Crystal	Space group	Method	Result
sodium indate	R-3m, No. 166	r2SCAN	volume of the unit cell (hexagonal axes) 148.4 Å³; number of atoms in the cell 12
YAuAgMg	F-43m, No. 216	optB86b-vdW	volume of the unit cell 327.9 Å³; number of formula units Z 4
AgCuIn2	I4/mmm, No. 139	r2SCAN	volume of the unit cell 150.3 Å³; number of atoms in the cell 8
BaIrNiAs2	I-4m2, No. 119	AM05	volume of the unit cell (Z = 2) 201.7 Å³
Pd2Cu4Ag	Cm, No. 8	r2SCAN	volume of the unit cell (Z = 2) 187.5 Å³
TlSc4Se3	P6_3/mmc, No. 194	r2SCAN	volume of the unit cell (16 atoms) 344.8 Å³; volume per atom 21.55 Å³
Ag2NiSn	Fm-3m, No. 225	PBEsol	volume of the unit cell (Z = 4) 261.0 Å³
InGaSe2Te	P3m1, No. 156	rev-vdW-DF2	volume of the unit cell (15 atoms) 383.2 Å³
NaLaEuH6	P3, No. 143	r2SCAN	volume of the unit cell (9 atoms) 120.3 Å³
La16Co5Ir3	Cm, No. 8	r2SCAN	volume of the unit cell 1536 Å³; number of atoms in the cell 48
GeZnSSe	Amm2, No. 38	LDA	volume of the unit cell 151.7 Å³; number of formula units Z 2
PdPt5B4	C2, No. 5	PBEsol	volume of the unit cell 241.1 Å³; number of atoms in the cell 20